DFT results

With DFT-PBEsol, we obtain for TiW2Mo4Al in No. 160 (-1% axial strain in the [0001] direction) a density of states N(E) averaged over approximately E_F ± 0.4 eV of 0.814 states/eV per atom, a strain-induced change in total energy of 1.431 meV per atom and an axial stress under uniaxial loading (tensile positive) of -2.824 GPa.

With DFT-r2SCAN, we obtain for YCuSnS3 in No. 40 (remark: signs depend on the cell's orientation) a piezo coefficient d15 of -16.5 pC/N, a piezo coefficient d24 of -13.6 pC/N, a piezo coefficient d31 of -2.3 pC/N, a piezo coefficient d32 of 0.0 pC/N and a piezo coefficient d33 of -12.3 pC/N.